r2SCAN gives intermetallic Ag2Au2Zn (C2/c) a conventional cell volume (20 atoms) of 334.6 Å³.
MACE-MPA-0 (machine-learned potential) gives InB3N4 (P-43m) a cell volume V of 65.13 Å³ and a number of formula units Z of 1.
MACE-MPA-0 (machine-learned potential) predicts that Ga5Al3N7As (P3m1) has a unit cell volume of 199.6 Å³ and a number of formula units Z of 1.
r2SCAN gives intermetallic AuSnBi (C2) a volume of the conventional unit cell of 326.3 Å³ and a number of formula units Z of 4.
PBEsol gives the titanium vanadium arsenide TiV4As3 (Pnma) a conventional cell volume (Z = 4) of 449.6 Å³.
r2SCAN gives SrRhO6I (P312) a unit cell volume of 126.4 Å³ and a number of formula units Z of 1.
PBEsol0 predicts that CaSiAs2 (I-42d) has a unit cell volume of 374.4 Å³ and a number of atoms in the cell of 16.
PBE gives Y4Sc2AlInN8 (P1) a conventional cell volume of 212.3 Å³, a number of formula units Z of 1 and a volume per atom of 13.27 Å³.
r2SCAN+rVV10 predicts that the barium lead antimonide BaPb2Sb (P4/mmm) has a unit cell volume of 128.1 Å³, a number of formula units Z of 1 and a volume per atom of 32.02 Å³.
PBEsol predicts that intermetallic Zn4Cu2Ga (I4/mmm) has a cell volume of 200.5 Å³ and a number of atoms in the cell of 14.
r2SCAN+rVV10 predicts that CH7NO (Pbca) has a conventional cell volume (Z = 8) of 590.4 Å³ and a volume per atom of 7.380 Å³.
r2SCAN predicts that La6Co2Pt (P-31m) has a unit cell volume of 298.9 Å³ and a number of formula units Z of 1.
PET-MAD-S 1.6 (machine-learned potential) gives Au5LaS4 (P-1) a cell volume of 237.2 Å³ and a number of atoms in the cell of 10.
MACE-MPA-0 (machine-learned potential) predicts that the nickel germanide Ni2Ge (P63/mmc) has a unit-cell volume (6 atoms) of 71.24 Å³ and a volume per atom of 11.87 Å³.
PET-OMat-S (machine-learned potential) predicts that Pb3Se2Te (C2/c) has a cell volume V (Z = 4) of 763.3 Å³ and a volume per atom of 31.80 Å³.
AM05 predicts that the lanthanum lutetium selenide La3LuSe6 (Pnnm) has a unit cell volume of 1055 Å³, a number of formula units Z of 4 and a volume per atom of 26.38 Å³.
HSE06 gives TaNb2Mo5 (I4/mmm) a unit cell volume of 259.0 Å³, a number of atoms in the cell of 16 and a volume per atom of 16.19 Å³.
PBEsol gives Cd2SSe (P3m1) a unit cell volume of 105.9 Å³ and a number of formula units Z of 1.
PBEsol predicts that intermetallic Sr2AgAl (Amm2) has a volume of the conventional unit cell of 252.3 Å³ and a number of atoms in the cell of 8.
r2SCAN predicts that intermetallic Ti4VRu5 (P4/mmm) has a volume of the unit cell of 142.0 Å³ and a number of formula units Z of 1.
LDA+U predicts that the manganese zirconium tin oxide Mn2ZrSnO6 (R3) has a conventional cell volume (hexagonal axes) of 352.6 Å³ and a number of atoms in the cell of 30.
r2SCAN predicts that Sc3AlO6 (R-3) has a unit cell volume (hexagonal axes, 60 atoms) of 659.4 Å³.
r2SCAN+D3(BJ) predicts that WMoS2Se2 (Cm) has a conventional cell volume (12 atoms) of 231.2 Å³.
PBEsol gives the iron nickel germanide Fe5Ni6Ge (Immm) a cell volume (Z = 2) of 261.8 Å³.
PBEsol gives Pd (Fm-3m) a unit cell volume (4 atoms) of 58.50 Å³ and a volume per atom of 14.63 Å³.
PBE predicts that intermetallic MnMo (Pm-3m) has a unit-cell volume of 26.94 Å³, a number of atoms in the cell of 2 and a volume per atom of 13.47 Å³.
r2SCAN+D4 predicts that Sc2RhTe6 (P-31m) has a volume of the conventional unit cell (Z = 1) of 260.8 Å³ and a volume per atom of 28.98 Å³.
r2SCAN gives the gallium aluminum arsenide GaAl2As3 (C2221) a cell volume of 548.3 Å³, a number of formula units Z of 4 and a volume per atom of 22.85 Å³.
rVV10 gives ZrNb2WSe8 (Pmm2) a volume of the unit cell (12 atoms) of 279.3 Å³.
PBEsol predicts that the zirconium arsenide Zr2As (I4/mmm) has a unit cell volume of 229.3 Å³ and a number of atoms in the cell of 12.
PBEsol gives wurtzite MgSe (P63mc) a unit cell volume of 104.6 Å³, a number of atoms in the cell of 4 and a volume per atom of 26.16 Å³.
r2SCAN gives intermetallic Co2PdCu3Sn2 (Fmmm) (remark: doubtful) a conventional cell volume (64 atoms) of 902.5 Å³.